Computed values

sodium magnesium fluoride Na4MgF6 [R-3c] by r2SCAN meta-GGA → formation energy per atom -3.15 eV atom⁻¹
strontium aluminum iron oxide Sr6AlFeO2 [Fm-3m] by DFT (PBEsol) (remark: doubtful) → formation energy per atom -0.91 eV atom⁻¹
C6H6N2O8U [Pc] by r²SCAN+rVV10 → formation energy per atom -1.05 eV atom⁻¹
sodium calcium copper hydride NaCaCu2H6 [Fm-3m] by r2SCAN meta-GGA → formation energy per atom -0.26 eV atom⁻¹
AlGa3PSb3 [R3m] by r2SCAN meta-GGA → formation energy per atom -0.26 eV atom⁻¹
francium lanthanum chloride Fr3LaCl6 [P42/m] by r²SCAN+rVV10 → formation energy per atom -2.53 eV atom⁻¹
CsMnCl3·2H2O [Pcca] by r²SCAN+U → formation energy per atom -1.49 eV atom⁻¹
magnesium aluminum selenide MgAl2Se4 [Aem2] by r2SCAN meta-GGA → formation energy per atom -1.15 eV atom⁻¹